DFT results

formula  space group  functional  result
MgPd4Cu4  I4/mmm  PET-OMat-S (machine-learned potential)  unit cell volume (18 atoms) 250.9 Å³
InSbO3  R3m, #160  r²SCAN  cell volume V (hexagonal axes) 236.8 Å³; number of formula units Z 3
Y-Pt-Ga compound YPt2Ga2  P4/nmm, #129  GGA-PBEsol  cell volume V 179.4 Å³; number of formula units Z 2; volume per atom 17.94 Å³
C15H9F9Sn  P-1, #2  r2SCAN+rVV10  cell volume (68 atoms) 731.7 Å³
Cs3InBr6  P42/m  r2SCAN+rVV10  conventional cell volume (Z = 2) 729.6 Å³
Pt-Al compound Pt5Al  P4/mmm, #123  HSE06  unit cell volume 88.82 Å³; number of atoms in the cell 6
Co-In compound Co2In3  P-3m1, #164  r²SCAN  unit cell volume 89.29 Å³; number of atoms in the cell 5
Rb8Gd2O7 (rubidium gadolinium oxide)  P2_1/c, #14  r²SCAN  unit cell volume 858.2 Å³; number of atoms in the cell 34
Y-Ru-Ni compound Y4RuNi3  P4/mmm, #123  GGA-PBEsol  volume of the conventional unit cell (Z = 1) 149.1 Å³; volume per atom 18.63 Å³
TaTeS  P2/m, #10  r²SCAN  unit-cell volume (6 atoms) 147.1 Å³; volume per atom 24.51 Å³
CaScBO4  Pnma  r²SCAN  cell volume V 318.4 Å³; number of atoms in the cell 28
TaNbMo2P4 (tantalum niobium molybdenum phosphide)  Pmm2, #25  PET-OMAD-S (machine-learned potential)  unit-cell volume 118.2 Å³; number of atoms in the cell 8; volume per atom 14.77 Å³
Al5Ga3Sb7As  R3m, #160  r²SCAN  volume of the conventional unit cell (hexagonal axes) 1366 Å³; number of formula units Z 3
chalcopyrite zinc germanium dinitride  -  PET-OMat-S+D3(BJ) (machine-learned potential)  volume of the unit cell 183.2 Å³; number of atoms in the cell 16
GaFe7Mn2Ba2O16  Pc, #7  r2SCAN+U  volume of the conventional unit cell (Z = 2) 709.5 Å³; volume per atom 12.67 Å³
ZrNbB2  Amm2  r²SCAN  cell volume V 99.68 Å³; number of formula units Z 2